crystal  space group  method  remark  elastic Debye temperature [K]
Sr4PbTe5  I4/mmm  PBEsol  -  198.4
hexagonal KCuS  P6̄m2  PBEsol  -  342.9
tetragonal PdNiSi₂  P4/mmm  PBEsol  doubtful: it relaxed to a cell whose proportions differ from the given one's by over 8%  218.8
monoclinic MgAg₂MnO₄  P2/m  PBEsol  -  408.5
orthorhombic AlBi₂Se₄  Pbam  MACE-MPA-0 (machine-learned potential)  -  164.1
Hf2WN3  Immm  PBEsol  -  365.2
orthorhombic La₂Ni₂Al  Immm  PBEsol  -  231.5
tetragonal HfPt₂Ni  I4/mmm  GAM  -  312.1